formula & symmetry & system & method & result \\
\hline
ReZn$_2$As$_3$O$_{13}$ & P$\bar{3}$ & - & r2SCAN+rVV10 & density 5.95 g/cm3; energy above the convex hull of competing phases 12 meV per atom; cohesion energy 4.58 eV per atom \\
SnMgK$_2$S$_4$ & C2 & spin-unpolarized & r2SCAN+rVV10 & density 2.67 g/cm3; cohesion energy 3.67 eV per atom \\
Ag2AsPO6 & C2/m & - & HSE06 & density 5.660 g/cm3; mean NN distance 1.733 Å; lattice constant a 12.32 Å; b-axis length 6.240 Å; c 6.374 Å; cell angle beta (conventional cell) 90.55 degrees \\
Sc2Ti2O7 & C2/m & - & r²SCAN & density 3.74 g/cm3; cohesion energy 6.90 eV per atom \\